{"compound": "C2H12F6N2Si", "space_group": "C2/c", "method": "r²SCAN+rVV10", "distance to the next valence band [eV]": 0.00}
{"compound": "thallium lithium zinc sulfide (TlLiZnS2)", "space_group": "I-4m2, no. 119", "method": "r2SCAN meta-GGA", "energy of formation [eV/atom]": -0.9}
{"compound": "barium silver arsenide (Ba3AgAs4)", "space_group": "Immm, no. 71", "method": "r²SCAN+rVV10", "energy of formation [eV/atom]": -1.0}
{"compound": "NbWAlC", "space_group": "P-3m1", "system": "Hg substituting for Al, 1 in 8", "method": "r²SCAN+SOC", "substitution energy [eV]": 1.1}
{"compound": "NiScON", "space_group": "P4/mmm, no. 123", "method": "r2SCAN meta-GGA", "distance to the next valence band of its spin [eV]": 0.00}
{"compound": "Cs4FeO3", "space_group": "P-1", "system": "neutral O interstitial, 32-atom cell", "method": "HSE06 hybrid DFT", "remark": "doubtful", "calculated widest gap near the Fermi level [eV]": 1.636}
{"compound": "Ba2SmCu3O6", "space_group": "P4/mmm", "method": "r²SCAN+U", "electrons per atom (filled shells, O 2p)": 5.2, "band centre from the valence band top (filled shells, O 2p) [eV]": -2.62}
{"compound": "Sr4Al6O12(SO4)", "space_group": "I-43m", "method": "r2SCAN meta-GGA", "gap slope with pressure [meV/GPa]": 51.7, "calculated gap slope with log volume [eV]": -4.53, "calculated least direct gap slope with log volume [eV]": -4.78, "hydrostatic bulk modulus [GPa]": 87.5}
{"compound": "Ti2AlC MAX phase", "space_group": "P63/mmc", "system": "dilute Si solute", "method": "r2SCAN meta-GGA", "remark": "it replaces Al", "heat of solution at saturation [eV]": 0.48, "change of volume [Å³ per solute atom]": -5.0}
{"compound": "Sc2O2(SeO3)", "space_group": "P21/c, no. 14", "system": "calculated at 300 K", "method": "r2SCAN meta-GGA", "frequency below which heat is carried in 100 nm grains (50%) [cm-1]": 67, "frequency below which heat is carried in 100 nm grains (90%) [cm-1]": 288}
{"compound": "calcium copper scandium selenide (CaCuScSe3)", "space_group": "P21/m, no. 11", "method": "HSE06 with spin–orbit coupling", "undoped Seebeck coefficient (600 K) [μV/K]": -228, "undoped Seebeck coefficient (900 K) [μV/K]": -182}
{"compound": "C12H24CuN10O8", "space_group": "P-1", "method": "r²SCAN+rVV10 shifted to the HSE06 gap", "refractive index at 589 nm (at 7° from a)": 1.47, "refractive index at 589 nm (at 43° from b)": 1.71, "refractive index at 589 nm (at 37° from c)": 1.84}
{"compound": "lead lanthanum telluride (PbLa2Te4)", "space_group": "I-42d, no. 122", "method": "r2SCAN meta-GGA", "volume [Å³/atom]": 33}
{"compound": "amorphous GeTeSe (atomic ratio Ge:Te:Se = 28:16.6:55.4)", "method": "HSE06 hybrid DFT", "remark": "a learned potential made the glass", "calculated gap without tail states [eV]": 1.978}
{"compound": "silver scandium tin sulfide (AgScSnS4)", "space_group": "Imma, no. 74", "system": "CB electrons", "method": "r²SCAN with spin–orbit coupling", "remark": "The undoped crystal's own electrons and holes change the coefficient by 10 μV/K or more up to 10¹⁸ per cm³ at 600 K and up to 10¹⁹ at 900 K, and the second set's often at heavier doping and lower temperature too. Those values hang on the gap, and on giving electrons and holes the same relaxation time. r2SCAN usually makes a gap too narrow. HSE06 gives these bands a gap of 0.92 eV", "Seebeck coefficient at 300 K (doping 1e+18 per cm³) [μV/K]": -301, "Seebeck coefficient at 300 K (doping 1e+19 per cm³) [μV/K]": -130, "Seebeck coefficient at 300 K (doping 1e+20 per cm³) [μV/K]": -40}
{"compound": "Mn2ZnC", "space_group": "P63/mmc", "method": "r2SCAN meta-GGA", "remark": "metallic, and in good metals electrons carry most of the heat", "bulk over shear modulus": 1.43, "longitudinal sound speed [km/s]": 6.32, "transverse sound speed [km/s]": 3.80, "mean sound speed [km/s]": 4.20, "Debye temperature [K]": 555, "minimum lattice thermal conductivity [W/(m K)]": 1.5}
{"compound": "Ag2CdSnTe4", "space_group": "I-4", "method": "HSE06 hybrid DFT", "calculated band gap [eV]": 0.8}
{"compound": "Co15Ni2Pd", "space_group": "P-31m", "system": "(21-30) surface", "method": "r2SCAN meta-GGA", "surface energy [J/m2]": 2.5}
{"compound": "Li13P4N10Br3", "space_group": "Fm-3m", "method": "r2SCAN meta-GGA", "remark": "has imaginary modes", "most imaginary phonon frequency [cm-1]": -62, "highest phonon frequency [cm-1]": 1162}
{"compound": "magnesium vanadium oxide (MgV6O15)", "space_group": "Cm, no. 8", "method": "HSE06 hybrid DFT", "calculated gap of one spin [eV]": 3.39}
{"compound": "cesium magnesium silver sulfide (CsMgAgS2)", "space_group": "Cmme, no. 67", "system": "+3% biaxial (010) strain at constant perpendicular cell length", "method": "r²SCAN+D3(BJ)-ATM+SOC", "energy relative to the unstrained cell [meV/atom]": 8.879, "mean in-plane stress, positive in tension [GPa]": 1.633}
{"compound": "In2AsP", "space_group": "I-42d", "method": "r²SCAN+rVV10 and r²SCAN", "elastic constant (C11) [GPa]": 92.1, "elastic constant (C12) [GPa]": 52.1, "elastic constant (C13) [GPa]": 52.2, "elastic constant (C33) [GPa]": 91.9, "elastic constant (C44) [GPa]": 42.1, "elastic constant (C66) [GPa]": 41.8}
{"compound": "cobalt arsenide (Co5As2)", "space_group": "P63cm, no. 185", "method": "r2SCAN meta-GGA", "magnetisation [T]": 0.79, "spin polarisation at Fermi level [%]": -44}
{"compound": "arsenopyrite-type RhP2", "space_group": "P21/c, no. 14", "method": "r2SCAN meta-GGA", "energy above hull [meV/atom]": 0.0, "cohesive energy [eV/atom]": 4.81, "density [g/cm³]": 6.04, "observed": "density = 6.119 g/cm³ (x-ray)"}